DFT results

* Ti2ON2 (P1): r²SCAN shifted to the HSE06 gap refractive index at long wavelengths 3.00, electronic permittivity 8.97, refractive index at 589 nm 3.32, birefringence at long wavelengths 0.043, birefringence at 589 nm 0.058, onset of direct absorption at 1 per μm 2.62 eV
* rubidium cerium fluoride (Rb3CeF6) (Fm-3m): r²SCAN+U shifted to the HSE06 gap refractive index at long wavelengths 1.41, electronic permittivity 1.98, refractive index at 589 nm 1.42, Abbe number 75, onset of direct absorption at 1 per μm 5.33 eV, theoretical onset above band gap 2.56 eV
* rubidium iron titanium sulfide (RbFeTiS3) (Cmcm): r²SCAN shifted to the HSE06 gap refractive index at long wavelengths 3.43, electronic permittivity 11.8, birefringence at long wavelengths 1.821, birefringence at 589 nm 1.182, onset of direct absorption at 1 per μm 1.28 eV
* ZnCO3 (Pnma): r²SCAN shifted to the HSE06 gap refractive index at long wavelengths 1.75, electronic permittivity 3.05, refractive index at 589 nm 1.77, birefringence at long wavelengths 0.151, birefringence at 589 nm 0.159, Abbe number 58 [expt.: ZnCO3 (R-3c): refractive index = 1.7; ZnCO3 (smithsonite, R-3c): size of the birefringence = 0.23 (at 589 nm)]
* rubidium plutonium niobium oxide (Rb3PuNb2O8) (P-3m1): r²SCAN shifted to the HSE06 gap refractive index at long wavelengths 1.78, electronic permittivity 3.16, refractive index at 589 nm 1.81, birefringence at long wavelengths 0.039, birefringence at 589 nm 0.034, Abbe number 32
* K2Be(C2O4)2 (potassium beryllium oxalate) (Pnma): r²SCAN shifted to the HSE06 gap refractive index at long wavelengths 1.56, electronic permittivity 2.42, refractive index at 589 nm 1.57, birefringence at long wavelengths 0.136, birefringence at 589 nm 0.145, Abbe number 53
* AgTiO(PO4) (silver titanyl phosphate) (Pna21): r²SCAN shifted to the HSE06 gap refractive index at long wavelengths 1.91, electronic permittivity 3.66, refractive index at 589 nm 1.96, birefringence at long wavelengths 0.039, birefringence at 589 nm 0.045, Abbe number 25
* sodium lead bismuth selenide (NaPb2BiSe4) (P2/m): r²SCAN+rVV10 shifted to the HSE06 gap refractive index at long wavelengths 4.13, electronic permittivity 17.0, refractive index at 589 nm 5.48, birefringence at long wavelengths 0.227, birefringence at 589 nm 1.343, onset of direct absorption at 1 per μm 0.96 eV
* BaCo(SeO3)2 (Pnma): r²SCAN+U shifted to the HSE06 gap refractive index at long wavelengths 1.88, electronic permittivity 3.55, refractive index at 589 nm 1.92, birefringence at long wavelengths 0.080, birefringence at 589 nm 0.086, Abbe number 35
* ordered Ba0.25Sr0.75Cl2 (I4/mmm): r²SCAN+rVV10 shifted to the HSE06 gap refractive index at long wavelengths 1.70, electronic permittivity 2.88, refractive index at 589 nm 1.72, birefringence at long wavelengths 0.000, birefringence at 589 nm 0.000, Abbe number 49
* Sr6Fe(CN2)2N3 (P21212): r²SCAN shifted to the HSE06 gap refractive index at long wavelengths 2.30, electronic permittivity 5.27, refractive index at 589 nm 2.45, birefringence at long wavelengths 0.176, birefringence at 589 nm 0.392, onset of direct absorption at 1 per μm 1.70 eV
* Sm3CuSiS7 (P63): r²SCAN shifted to the HSE06 gap refractive index at long wavelengths 2.56, electronic permittivity 6.55, refractive index at 589 nm 2.71, birefringence at long wavelengths 0.082, birefringence at 589 nm 0.111, Abbe number 13
* calcium cerium silver chloride (CaCeAg2Cl8) (P2/m): r²SCAN+rVV10 shifted to the HSE06 gap refractive index at long wavelengths 2.16, electronic permittivity 4.68, refractive index at 589 nm 2.78, birefringence at long wavelengths 0.211, birefringence at 589 nm 1.038, onset of direct absorption at 1 per μm 1.34 eV
* potassium chromium bromide (K2CrBr4) (P4/mmm): r²SCAN+U+rVV10 shifted to the HSE06 gap refractive index at long wavelengths 1.69, electronic permittivity 2.85, refractive index at 589 nm 1.72, birefringence at long wavelengths 0.088, birefringence at 589 nm 0.098, Abbe number 33
* mercury manganese oxide (HgMnO3) (P-1): r²SCAN+U shifted to the HSE06 gap refractive index at long wavelengths 2.61, electronic permittivity 6.82, refractive index at 589 nm 2.86, birefringence at long wavelengths 0.078, birefringence at 589 nm 0.091, onset of direct absorption at 1 per μm 2.67 eV
* CaMg6VO8 (P4/mmm): r²SCAN+U shifted to the HSE06 gap refractive index at long wavelengths 1.81, electronic permittivity 3.28, refractive index at 589 nm 1.84, birefringence at long wavelengths 0.044, birefringence at 589 nm 0.053, Abbe number 40